Computed values

compound & space group & case & theory & result \\
\hline
BiK2RbSe3 & P213 & neutral Se vacancy & r2SCAN+rVV10 & total magnetic moment difference (cell with one vacancy minus perfect cell) 0.00 μB \\
Ag3CrP2O8 & C2/m & - & r2SCAN+U & calculated density 5.66 g/cm3 \\
Al4Ta3 & Immm & - & rev-vdW-DF2 & density of states N(E) averaged over approximately E_F ± 0.2 eV 0.507 states/eV per atom \\
Al6Cu6Y & Immm & - & DFT (r2SCAN) & shear modulus G 85.4 GPa; Young's modulus of elasticity 208 GPa; Poisson coefficient 0.22; calculated density 5.66 g/cm3; hydrostatic bulk modulus 124 GPa; Ranganathan–Ostoja-Starzewski anisotropy index 0.14 \\